DFT results

ZnAs (space group Pbca) (temperature: 300) was studied in derived from AMSET without the carriers' screening of phonons (r2SCAN's bands fitted to HSE06's, with spin-orbit coupling), and from the phonons' Boltzmann equation (r2SCAN), where its peak figure of merit with electrons at 300 K for the calculated lattice equals 0.29.